At the HSE level, Mg2AgGaTe4 in I-42m, #121 (+3% axial strain in the [001] direction) shows a calculated minimum direct band gap of 2.122 eV, an E(ε) − E(0) of 2.457 meV per atom and a tension-positive uniaxial stress of 0.847 GPa. According to HSE, CuSnAs in P6_3mc, #186 has a lowest optical-branch frequency at the BZ center (negative for an imaginary mode) of 17.54 cm^-1. According to HSE, the N-S pair (N(i)–S(O)) in baddeleyite-type hafnium(IV) oxide (remark: S_O–N_i(-1) can rearrange into a lower defect; S_O–N_i(-3) may not be converged; S_O–N_i can rearrange into a lower defect; a level of S_O–N_i may be missing) has a (-1/-3) CTL above the VBM of 3.58 eV and a (-1/-3) CTL below the CBM of 2.10 eV. According to Boltzmann equation in r²SCAN, KDyO2 in R-3m, #166 has a ratio of coherence conductivity κc to total lattice thermal conductivity κL at 300 K (BTE with the r2SCAN functional) of 1.58 %, a r2SCAN Boltzmann-transport lattice thermal conductivity anisotropy (highest/lowest direction) at 300 K of 2.94, a lattice contribution to the thermal conductivity along the least conducting axis at 300 K, calculated by solving the BTE with the r²SCAN functional of 4.03 W/(m·K), an average phonon linewidth-to-frequency ratio at 300 K from the Boltzmann transport equation with r2SCAN of 2.01 % and an orientationally averaged κ_lat at 300 K from r2SCAN of 9.22 W/(m·K). At the HSE06 + SOC level, electrons as charge carriers in wurtz-stannite Ag2CdSnS4 shows a thermopower S with 1e+18 carriers/cm³ at 900 K of -419 μV/K, a thermopower S with 1e+19 carriers/cm³ at 900 K of -229 μV/K and a thermopower S with 1e+20 carriers/cm³ at 900 K of -84 μV/K. At the r²SCAN level, RhPt6Ag in P4/mmm, #123 shows an average Rh Bader charge of 0.36 e, an average Pt Bader charge of -0.11 e and an average Ag Bader charge of 0.31 e. At the r²SCAN level, TaNi2Cu in Pmmn shows an ε1 at 633 nm of 9.8 and an imaginary dielectric function ε2(633 nm) of 26. According to r²SCAN, Y6AlS4 in Cmcm has an imaginary part of the dielectric constant due to interband transitions at 0.5 eV of 61, an imaginary part of the dielectric constant due to interband transitions at 0.75 eV of 39, an imaginary part of the dielectric constant due to interband transitions at 1 eV of 29, an imaginary part of the dielectric constant due to interband transitions at 1.25 eV of 23, an imaginary part of the dielectric constant due to interband transitions at 1.5 eV of 16 and an imaginary part of the dielectric constant due to interband transitions at 2 eV of 10.